Task: estimate the r²SCAN+rVV10 result for Ba1 Bi2 Ca1 Mg1 (space group Cmc2₁).
Answer: Ba rms displacement from equilibrium along a, ⟨u_a²⟩^(1/2), at 298 K 0.113 Å, root-mean-square displacement of barium atoms along b at 298 K 0.106 Å, root-mean-square displacement of barium along the c axis at 298 K 0.138 Å, Ca rms displacement from equilibrium along a, ⟨u_a²⟩^(1/2), at 298 K 0.111 Å, root-mean-square displacement of calcium atoms along b at 298 K 0.127 Å and root-mean-square displacement of calcium along the c axis at 298 K 0.104 Å

Task: estimate the r²SCAN+U result for K₂Mn(SeO₄)₂·2H₂O (space group P1̄).
Answer: K rms displacement from equilibrium along a, ⟨u_a²⟩^(1/2), at 298 K 0.172 Å, root-mean-square displacement of potassium atoms along b at 298 K 0.131 Å, root-mean-square displacement of potassium along the c axis at 298 K 0.158 Å, Mn rms displacement from equilibrium along a, ⟨u_a²⟩^(1/2), at 298 K 0.103 Å, root-mean-square displacement of manganese atoms along b at 298 K 0.118 Å and root-mean-square displacement of manganese along the c axis at 298 K 0.118 Å

Task: estimate the r2SCAN result for columbite-type magnesium niobate.
Answer: O rms displacement from equilibrium along a, ⟨u_a²⟩^(1/2), at 298 K 0.077 Å, root-mean-square displacement of oxygen atoms along b at 298 K 0.077 Å and root-mean-square displacement of oxygen along the c axis at 298 K 0.074 Å

Task: estimate the r2SCAN result for delta1-lithium zinc phosphate.
Answer: Li rms displacement from equilibrium along a, ⟨u_a²⟩^(1/2), at 298 K 0.116 Å, root-mean-square displacement of lithium atoms along b at 298 K 0.111 Å, root-mean-square displacement of lithium along the c axis at 298 K 0.107 Å, Zn rms displacement from equilibrium along a, ⟨u_a²⟩^(1/2), at 298 K 0.096 Å, root-mean-square displacement of zinc atoms along b at 298 K 0.092 Å and root-mean-square displacement of zinc along the c axis at 298 K 0.088 Å